Computed values

[the study of a defect (r2SCAN+rVV10, against HSE06's band edges)] KNa2Sb [Fm-3m], interstitial H: defect formation energy for a midgap Fermi level, minimized over the allowed atomic chemical potentials = 1.59 eV
[the study of a defect (r2SCAN, against HSE06's band edges)] Al2Si2O7 [C2/c], interstitial Fe: defect formation energy for a midgap Fermi level, minimized over the allowed atomic chemical potentials = 3.31 eV, interstitial formation energy at mid-gap (elemental reference) = 3.31 eV
[the study of a defect (r2SCAN+rVV10, against HSE06's band edges, with one trapped carrier's self-interaction removed)] PaOI3 [Cmcm, orthorhombic], Pa-site Zr: defect formation energy for a midgap Fermi level, minimized over the allowed atomic chemical potentials = 0.74 eV
[the study of a defect (r2SCAN, against HSE06's band edges, with one trapped carrier's self-interaction removed)] MgZr3Sn3O13 [P63], interstitial H: defect formation energy for a midgap Fermi level, minimized over the allowed atomic chemical potentials = -0.08 eV
[the study of a defect (r2SCAN+rVV10, against HSE06's band edges)] Cu2InGaTe2Se2 [C2], interstitial Se: defect formation energy for a midgap Fermi level, minimized over the allowed atomic chemical potentials = 1.81 eV, interstitial formation energy at mid-gap (elemental reference) = 1.40 eV
[the study of a defect (r2SCAN, against HSE06's band edges)] InMg2AgO4 [P-3m1, trigonal], In-site Cd: defect formation energy for a midgap Fermi level, minimized over the allowed atomic chemical potentials = 0.86 eV
[the study of a defect (r2SCAN+rVV10, against HSE06's band edges, with one trapped carrier's self-interaction removed)] In2TeSe4 [I4/m, tetragonal], Se-site P: defect formation energy for a midgap Fermi level, minimized over the allowed atomic chemical potentials = 1.63 eV
[the study of a defect (r2SCAN, against HSE06's band edges, with one trapped carrier's self-interaction removed)] alpha-Al2O3 [R-3c], Mg on Al's site: defect formation energy for a midgap Fermi level, minimized over the allowed atomic chemical potentials = -0.39 eV
[the study of a defect (r2SCAN, against HSE06's band edges)] ilmenite-type MgSnO3 [R-3], Ag on Mg's site: defect formation energy for a midgap Fermi level, minimized over the allowed atomic chemical potentials = 2.03 eV
[the study of a defect (r2SCAN, against HSE06's band edges, with one trapped carrier's self-interaction removed)] TeSeO4 [Ima2, orthorhombic], Te-site Bi: defect formation energy for a midgap Fermi level, minimized over the allowed atomic chemical potentials = 0.09 eV, mid-gap defect formation energy minimised over sites and allowed chemical potentials = 0.09 eV
[the study of a defect (r2SCAN, against HSE06's band edges)] HgLa2O2Te2 [P42/nmc, tetragonal], H interstitial: defect formation energy for a midgap Fermi level, minimized over the allowed atomic chemical potentials = 1.47 eV
[the study of a defect (r2SCAN, against HSE06's band edges)] pyrochlore Sc2Si2O7 [Fd-3m], V on Si's site: defect formation energy for a midgap Fermi level, minimized over the allowed atomic chemical potentials = 0.65 eV
[the study of a defect (r2SCAN, against HSE06's band edges)] BeMgSe2 [I-42d, tetragonal], Mg-site Cu: defect formation energy for a midgap Fermi level, minimized over the allowed atomic chemical potentials = 0.03 eV
[the study of a defect (r2SCAN, against HSE06's band edges)] M'-yttrium orthotantalate [P2/c, monoclinic], Ta-site Mo: defect formation energy for a midgap Fermi level, minimized over the allowed atomic chemical potentials = -0.30 eV